Calculated properties

1. Ba2Mg4In3Sn (space group P-4m2): DFT-r2SCAN reflectance at 450 nm 54 %, reflectance at 550 nm 50 %, reflectance at 633 nm 51 %, reflectance at 650 nm 52 %
2. AgAu5Sn6 (space group C2/m): DFT-r2SCAN reflectance at 450 nm 73 %, reflectance at 550 nm 79 %, reflectance at 633 nm 82 %, reflectance at 650 nm 83 %
3. Y4AuGe8 (space group Pmm2): DFT-r2SCAN reflectance at 450 nm 52 %, reflectance at 550 nm 56 %, reflectance at 633 nm 58 %, reflectance at 650 nm 58 %
4. In4Sn4Bi (space group I4/mmm): DFT-r2SCAN reflectance at 450 nm 86 %, reflectance at 550 nm 86 %, reflectance at 633 nm 85 %, reflectance at 650 nm 85 %
5. MgIr2Ge (space group Cmcm): DFT-r2SCAN reflectance at 450 nm 50 %, reflectance at 550 nm 52 %, reflectance at 633 nm 54 %, reflectance at 650 nm 54 %
6. MgPd2Al (space group P4/mmm): DFT-r2SCAN reflectance at 450 nm 32 %, reflectance at 550 nm 60 %, reflectance at 633 nm 77 %, reflectance at 650 nm 80 %
7. V6WRh (space group Cmmm): DFT-r2SCAN reflectance at 450 nm 56 %, reflectance at 550 nm 59 %, reflectance at 633 nm 62 %, reflectance at 650 nm 63 %
8. L10 CuAu (space group P4/mmm): DFT-r2SCAN reflectance at 450 nm 51 %, reflectance at 550 nm 63 %, reflectance at 633 nm 71 %, reflectance at 650 nm 74 %
9. Zr2RhZn (space group P4/mmm): DFT-r2SCAN reflectance at 450 nm 45 %, reflectance at 550 nm 58 %, reflectance at 633 nm 60 %, reflectance at 650 nm 60 %
10. RuRhPdPt (space group P4mm): DFT-r2SCAN reflectance at 450 nm 75 %, reflectance at 550 nm 78 %, reflectance at 633 nm 80 %, reflectance at 650 nm 80 %
11. Nb2Rh3Zn (space group P4/mmm): DFT-r2SCAN reflectance at 450 nm 56 %, reflectance at 550 nm 61 %, reflectance at 633 nm 61 %, reflectance at 650 nm 62 %